First-principles data

Tl2SmErS4 (thallium samarium erbium sulfide) (space group P2/m, No. 10) | r²SCAN+rVV10 shifted to the HSE06 gap (remark: 4f levels left out) | calculated onset–gap separation (E_onset − E_gap): 1.16 eV | photon energy hν at the 10 per micron onset of direct absorption: 3.72 eV | direct-transition absorption coefficient α(589 nm): 0.00 per μm | limiting efficiency of a 0.5-micrometre-thick solar cell based on the direct absorption spectrum: 2.5 %
TlHg2PuBr8 (thallium mercury plutonium bromide) (space group P-1, No. 2) | r²SCAN+rVV10 shifted to the HSE06 gap | long-wavelength refractive index: 1.95 | clamped-ion dielectric permittivity ε(∞): 3.81 | index of refraction at 589 nm: 2.01 | Δn(λ → ∞): 0.189 | optical birefringence at 589 nm: 0.207 | photon energy hν at the 1 per micron onset of direct absorption: 3.44 eV
Ca8Zn2Al (space group Immm) | DFT-r2SCAN | Ca-3d N(EF) per eV per Ca atom: 0.60 | Zn-3d N(EF) per eV per Zn atom: 0.005 | Al-3p N(EF) per eV per Al atom: 0.63
cesium superoxide (space group C2/m, No. 12) | DFT-r2SCAN | electron effective mass: 2.10 m_e